Simulation summary

r2SCAN meta-GGA gives CoPd in Pm-3m, cubic a conventional cell volume (Z = 1) of 27.52 Å³. DFT (PBEsol) gives Ba2Zn2Sb2O in P63/mmc, hexagonal a conventional cell volume (14 atoms) of 357.1 Å³ and a volume per atom of 25.51 Å³. SevenNet-0 (machine-learned potential) predicts that V3Cu2 in I4/mmm, tetragonal has a conventional cell volume of 129.8 Å³ and a number of formula units Z of 2. HSE06 hybrid DFT predicts that SrCaNi4F12 in C2/m has a conventional cell volume (36 atoms) of 485.6 Å³ and a volume per atom of 13.49 Å³. DFT (PBE) gives Fe3Co2Pd in P4/mmm a conventional cell volume of 73.68 Å³ and a number of atoms in the cell of 6. MACE-MPA-0 (machine-learned potential) gives Fe9Al2Ga in C2/c a conventional cell volume of 583.0 Å³ and a number of atoms in the cell of 48. r2SCAN meta-GGA gives Ag8Au2Zn in C2/m, monoclinic a conventional cell volume of 374.7 Å³ and a number of formula units Z of 2. MACE-MPA-0 (machine-learned potential) predicts that AuInO2 in P3m1, trigonal has a conventional cell volume of 72.24 Å³ and a number of formula units Z of 1. r²SCAN+rVV10 gives In19As14Te7 in P31m, trigonal a conventional cell volume (40 atoms) of 1222 Å³ and a volume per atom of 30.56 Å³. r2SCAN meta-GGA gives Rh3Te8 in R-3, rhombohedral a conventional cell volume (hexagonal axes) of 826.0 Å³ and a number of formula units Z of 3. DFT (PBEsol) gives yttrium orthotantalate (YTaO4) in Cmmm, orthorhombic a conventional cell volume (Z = 2) of 157.7 Å³. r2SCAN meta-GGA gives Tb2Pt3Cr3Te6 in P-3m1 a conventional cell volume of 342.0 Å³ and a number of atoms in the cell of 14. DFT (PBEsol) gives InGaPSb in Pmm2, orthorhombic a conventional cell volume of 107.3 Å³ and a number of atoms in the cell of 4. r2SCAN meta-GGA gives MgIr2O6 in P42/mnm, tetragonal a conventional cell volume of 189.7 Å³ and a number of formula units Z of 2. DFT (PBEsol) gives ScZr8Co9Ni3Sn9 in P31m a conventional cell volume of 510.6 Å³ and a number of atoms in the cell of 30. r2SCAN meta-GGA predicts that TaCr in Pm-3m has a conventional cell volume of 29.26 Å³, a number of atoms in the cell of 2 and a volume per atom of 14.63 Å³.